SnTe (#166) | rVV10 | unit cell volume (hexagonal axes, Z = 6) 421.0 Å³
Ca$_{3}$CuON$_{2}$ (#123) | vdW-DF-cx | unit cell volume 102.3 Å³ | number of formula units Z 1 | volume per atom 14.62 Å³
Ni2PdCuIn2 (P-6m2) | DFT-r2SCAN | unit cell volume 89.39 Å³ | number of formula units Z 1 | volume per atom 14.90 Å³
Al2S2Te (I41md) | AM05 | unit cell volume (Z = 4) 504.3 Å³
MgV$_{2}$O$_{6}$ (#12) | rSCAN (remark: doubtful: this method may have relaxed the cell to another structure than the given one) | unit cell volume (Z = 2) 229.6 Å³
WTiO$_{4}$ (#119) | DFT-PBEsol | unit cell volume 130.1 Å³ | number of atoms in the cell 12 | volume per atom 10.84 Å³
MgLaAu₂Zn₂ (P3̄m1) | DFT-HSE06 | unit cell volume 124.6 Å³ | number of atoms in the cell 6
Nb$_{2}$Fe$_{3}$Al (#194) | DFT-r2SCAN | unit cell volume (12 atoms) 166.7 Å³ | volume per atom 13.89 Å³
hexagonal MoSi$_{2}$ | DFT (LDA) | unit cell volume 117.5 Å³ | number of formula units Z 3
BiScO$_{4}$ (#15) | DFT-HSE06 | unit cell volume (24 atoms) 286.8 Å³ | volume per atom 11.95 Å³
Cr2GaB (P63/mmc) | DFT-r2SCAN | unit cell volume (8 atoms) 89.95 Å³
CdI2-type HfS$_{2}$ | PBE+D3(BJ) | unit cell volume (Z = 1) 64.68 Å³
Cs$_{2}$Cu$_{2}$Te$_{3}$ (#2) | r2SCAN+rVV10 | unit cell volume (7 atoms) 225.7 Å³
La3SnO (P-1) | r2SCAN+rVV10 | unit cell volume (10 atoms) 292.8 Å³
RuCo$_{5}$Cu$_{2}$ (#187) | DFT-PBEsol | unit cell volume 89.51 Å³ | number of formula units Z 1 | volume per atom 11.19 Å³
SnGeS$_{2}$ (#26) | rev-vdW-DF2 | unit cell volume 181.2 Å³ | number of formula units Z 2
In$_{2}$AsSb (#8) | BEEF-vdW | unit cell volume (16 atoms) 539.3 Å³ | volume per atom 33.71 Å³
Sr$_{3}$Ga$_{2}$O$_{6}$ (#139) | r2SCAN+rVV10 | unit cell volume (22 atoms) 296.1 Å³
IrInP (#216) | DFT-r2SCAN | unit cell volume 223.4 Å³ | number of atoms in the cell 12
CuO (#136) | DFT-PBEsol | unit cell volume 93.31 Å³ | number of atoms in the cell 8 | volume per atom 11.66 Å³
Zn$_{4}$SSe$_{3}$ (#8) | DFT-PBEsol | unit cell volume 344.9 Å³ | number of atoms in the cell 16 | volume per atom 21.55 Å³
KMgBr$_{3}$ (#160) | DFT-HSE06 | unit cell volume (hexagonal axes) 511.5 Å³ | number of atoms in the cell 15
Cd$_{2}$Sn$_{2}$S$_{3}$Te (#47) | SevenNet-l3i5 (machine-learned potential) | unit cell volume 196.2 Å³ | number of atoms in the cell 8
Mn$_{2}$AsPSe$_{8}$ (#2) | DFT (LDA) | unit cell volume (Z = 1) 243.5 Å³